First-principles data

[r2SCAN+rVV10] C₁₂H₂₈Cs₂MgN₁₂O₂₂ (space group P1̄): energy separation between the two highest valence bands = 0.01 eV
[OFR2] ZrSnPt₂Se₈ (space group C2/m): theoretical band-gap energy = 0.7 eV